DFT results

At the EAM (force field) level, NiCu7 (space group C2/m) shows a cell volume (Z = 2) of 188.3 Å³ and a volume per atom of 11.77 Å³.

At the r2SCAN level, SrLaAl4 (space group F-43m) shows a cell volume of 548.2 Å³, a number of atoms in the cell of 24 and a volume per atom of 22.84 Å³.

At the PET-MAD-S 1.6 (machine-learned potential) level, stishovite-type BeF₂ shows a cell volume of 44.44 Å³ and a number of atoms in the cell of 6.

At the PBEsol level, InGaAl10As12 (space group Amm2) shows a cell volume of 1114 Å³ and a number of atoms in the cell of 48.

At the PBE level, InGaPSb (space group R3m, rhombohedral) shows a cell volume (hexagonal axes) of 340.9 Å³ and a number of formula units Z of 3.

According to r2SCAN+U, chromium rhodium tin oxide (CrRhSnO₆) (space group P4₂nm, tetragonal) has a cell volume (18 atoms) of 193.0 Å³.

At the HSE06 level, Zn₅CdGeO₈ (space group Immm, orthorhombic) shows a cell volume (Z = 2) of 325.9 Å³.

At the r2SCAN level, molybdenum technetium phosphide (MoTcP) (space group P6̄2m, hexagonal) shows a cell volume (Z = 3) of 124.5 Å³.

At the r2SCAN+rVV10 level, RbPbBeBr5 (space group C2/c) shows a cell volume of 1086 Å³, a number of formula units Z of 4 and a volume per atom of 33.95 Å³.

At the r2SCAN+rVV10 level, NaCa2LaS4 (space group Cmmm) shows a cell volume of 383.0 Å³, a number of atoms in the cell of 16 and a volume per atom of 23.94 Å³.

According to Stillinger-Weber (force field), Cd5HgSSe5 (space group R3) has a cell volume (hexagonal axes) of 981.9 Å³ and a number of atoms in the cell of 36.

According to vdW-DF-C09, SnSi₃O₈ (space group C2/m, monoclinic) has a cell volume of 216.1 Å³, a number of formula units Z of 2 and a volume per atom of 9.005 Å³.

According to r2SCAN, intermetallic Ti₃MoAl₂ (space group P3̄m1, trigonal) has a cell volume (Z = 1) of 95.62 Å³ and a volume per atom of 15.94 Å³.

According to rVV10, HfMo₂Se₂Te₄ (space group P3m1, trigonal) has a cell volume (Z = 1) of 241.8 Å³.

At the PBEsol level, intermetallic TaRuCo₂ (space group I4/mmm, tetragonal) shows a cell volume of 100.5 Å³ and a number of formula units Z of 2.

At the r2SCAN level, intermetallic ScNi₂Ag (space group P4/mmm, tetragonal) shows a cell volume of 56.44 Å³, a number of formula units Z of 1 and a volume per atom of 14.11 Å³.

According to r2SCAN, LiBeBi (space group P4/nmm) has a cell volume of 116.6 Å³ and a number of formula units Z of 2.

At the LDA level, PtSeTe (space group P3m1, trigonal) shows a cell volume of 63.60 Å³, a number of atoms in the cell of 3 and a volume per atom of 21.20 Å³.

At the MACE-MPA-0+D3(BJ) (machine-learned potential) level, potassium barium mercury antimonide (KBaHgSb) (space group F4̄3m, cubic) shows a cell volume of 550.3 Å³ and a number of atoms in the cell of 16.

According to r2SCAN+rVV10, iron vanadium selenide (Fe₂VSe₃) (space group P2₁/m, monoclinic) has a cell volume (Z = 2) of 242.8 Å³ and a volume per atom of 20.23 Å³.

At the r2SCAN+rVV10 level, CsHo3Te5 (space group Pnma) shows a cell volume of 1327 Å³, a number of formula units Z of 4 and a volume per atom of 36.86 Å³.

According to r2SCAN+rVV10, hafnium telluride (HfTe₃) (space group Cmcm, orthorhombic) has a cell volume (16 atoms) of 449.9 Å³.

At the optB88-vdW level, intermetallic MgPb₃ (space group P6̄m2, hexagonal) shows a cell volume of 120.8 Å³, a number of formula units Z of 1 and a volume per atom of 30.21 Å³.

According to PET-OMAD-S (machine-learned potential), molybdenum niobium nitride (MoNb₂N₃) (space group Cm, monoclinic) has a cell volume of 124.7 Å³ and a number of atoms in the cell of 12.

At the PBEsol level, scandium selenide (Sc₂Se₃) (space group R3̄, rhombohedral) shows a cell volume (hexagonal axes, 30 atoms) of 714.2 Å³.

According to r2SCAN+rVV10, barium strontium bismuth fluoride (Ba₆SrBi₃F₈) (space group P4/mmm, tetragonal) has a cell volume (Z = 1) of 460.4 Å³ and a volume per atom of 25.58 Å³.

At the PBEsol level, intermetallic Pd₉InPb₂ (space group P3̄m1, trigonal) shows a cell volume of 194.2 Å³ and a number of formula units Z of 1.

According to mBEEF, CrB-type VB has a cell volume of 71.39 Å³, a number of atoms in the cell of 8 and a volume per atom of 8.924 Å³.

At the PBE level, MgCu2 (space group Fd-3m) shows a cell volume of 349.6 Å³, a number of formula units Z of 8 and a volume per atom of 14.57 Å³.

At the HSE06 level, In₄AlPAs₄ (space group Imm2, orthorhombic) shows a cell volume of 534.2 Å³, a number of formula units Z of 2 and a volume per atom of 26.71 Å³.

At the r2SCAN+rVV10 level, Ba2PtCu (space group Amm2) shows a cell volume (8 atoms) of 239.0 Å³.

At the HISS level, Sc10Sb3As5Se2 (space group Pm) shows a cell volume (Z = 1) of 435.7 Å³.